First-principles data

Compound & Space group & Case & Method & Remark & Result & lab value \\
\hline
KSmIn2I6 & R3 & - & r2SCAN+rVV10 & 4f levels left out & energy above hull 63 meV/atom; density 4.35 g/cm³; formation energy with spin-orbit coupling -1.130 eV/atom & - \\
GaHf & Pbcm, no. 57 & - & r2SCAN & metallic, and in good metals electrons carry most of the heat & bulk over shear modulus 1.54; longitudinal sound speed 4.61 km/s; transverse sound speed 2.72 km/s; mean sound speed 3.01 km/s; Debye temperature 341 K; minimum lattice thermal conductivity 0.81 W/(m K) & - \\
BeSi2O5 & P-1, no. 2 & - & r2SCAN+rVV10 & - & shear modulus 49 GPa; Young's modulus 125 GPa & - \\
mückeite (NiCuBiS3) & - & at 300 K & r2SCAN & - & cubic forces at classical thermal displacements percent of harmonic 20; four phonon percent of heat carrying phonons scattering 10; tunnelling percent of conductivity 5 & - \\
ordered Mg0.2Zn0.8S & I-4, no. 82 & - & HSE12s & - & calculated band gap 3.75 eV & - \\
UCs2O4 & I4/mmm, no. 139 & at 600 K & r2SCAN & - & lattice thermal conductivity (a) 2.5 W/(m K); lattice thermal conductivity (b) 2.5 W/(m K); lattice thermal conductivity (c) 0.76 W/(m K) & - \\
SiO2(100) [P41212]/GaP(110) & - & - & r2SCAN+rVV10 & - & shortest distance across 1.66 Å & - \\
half-Heusler AlLiSi & - & (100) surface plane, outermost layer Si, subsurface LiAl and, on the other side, outermost layer LiAl, subsurface Si & r2SCAN & - & mean surface energy 1.36 J/m²; filled surface states above valence top 0.16 eV; mean tensile surface stress averaged over directions 1.1 N/m & - \\
Sb4Te2S & R-3m, no. 166 & - & vdW-DF3-opt2 & - & density 6.12 g/cm³; energy above competing phases 10 meV/atom; states at Fermi level 0.02 per eV per atom & - \\
CoSmAsO & P4/nmm, no. 129 & - & r2SCAN & - & states at the Fermi level per eV per atom of its element (Sm 5d) 0.097; states at the Fermi level per eV per atom of its element (Co 3d) 0.49; states at the Fermi level per eV per atom of its element (As 4s) 0.006; states at the Fermi level per eV per atom of its element (As 4p) 0.26; states at the Fermi level per eV per atom of its element (O 2p) 0.028 & - \\
Zn2SnSiN4 & I-4 & - & r2SCAN & - & refractive indices for light polarised (across c) 2.383; refractive indices for light polarised (along c) 2.390 & - \\
ordered In0.8Ga0.2As0.2P0.8 & Imm2, no. 44 & - & PBEsol & without LO-TO splitting & top optical phonon 336 cm-1 & - \\
ordered YGa1.5Al1.5 & R-3m, no. 166 & - & r2SCAN & - & interband ε2 (3 eV) 16; interband ε2 (5 eV) 7.5 & - \\
KSe3 & C2 & - & r2SCAN+rVV10 and r2SCAN & signs depend on the cell's orientation & piezoelectric stress coefficient (e34) 0.12 C/m²; piezoelectric stress coefficient (e36) 0.07 C/m² & - \\
Na4Mg3CdH12 & P21/c & - & r2SCAN & - & shear modulus 28 GPa; Young's modulus 69 GPa & - \\
WMgO4 & C2/c, no. 15 & - & r2SCAN+rVV10 & - & vibrational free energy (50 K) 76 meV/atom; vibrational free energy (100 K) 75 meV/atom; vibrational free energy (200 K) 66 meV/atom; vibrational free energy (298 K) 51 meV/atom; vibrational free energy (600 K) -29 meV/atom; vibrational free energy (1000 K) -190 meV/atom & - \\
SnO2 & I-4 & - & HSE06+BSE & - & binding energy of the lowest direct exciton 1.118 eV; energy of the lowest bright exciton 3.050 eV; refractive index at 589 nm with excitons 1.849 & SnO2 (P42/mnm): refractive index 1.997 (at 589 nm); SnO2 (rutile, P42/mnm): exciton binding energy 0.033 eV (single crystal, 1.3 K, Rydberg of series n = 2 to 5, exciton absorption series) \\
NiGe & P63/mmc & (10-10) surface, ending in Ge over 2 Ni & r2SCAN & - & surface energy 1.44 J/m2 & - \\
PtRbCsH2 & R3m, no. 160 & - & r2SCAN+rVV10 & - & volume 29.3 Å³/atom & - \\
Ta2MnVPt4 & Cmmm & - & r2SCAN & - & density of states within about 0.4 eV of the Fermi level 0.653 states/eV per atom; spin polarisation near the Fermi level -14.05 %; highest zone-centre vibration of the computed cell 260.1 cm⁻¹; largest spin moment on one atom 3.509 μB; energy of mixing from TaMnPt2 and TaVPt2 in the I4/mmm structure 17.29 meV/atom & - \\
HfNiRh2 & P4/mmm & - & r2SCAN & - & states at the Fermi level per eV per atom of its element (Hf 5d) 0.36; states at the Fermi level per eV per atom of its element (Ni 3d) 0.75; states at the Fermi level per eV per atom of its element (Rh 4d) 0.75 & - \\
SrPd5Si2 & Immm & - & r2SCAN & - & field gradient Vzz (Sr) -0.93 ×10²¹ V/m²; field gradient's asymmetry (Sr) 0.35; quadrupole coupling size (Sr) 6.87 MHz; highest NQR line (Sr) 1.13 MHz; field gradient Vzz (Si) 2.99 ×10²¹ V/m²; field gradient's asymmetry (Si) 0.35 & - \\
Au4Sb3 & R-3m, no. 166 & - & rev-vdW-DF2 & - & density 11.98 g/cm³; energy above competing phases 20 meV/atom; states at Fermi level 0.47 per eV per atom & - \\
ordered Mg0.75Zn0.25O & Imm2, no. 44 & - & AM05 & - & calculated smallest direct gap 2.837 eV & - \\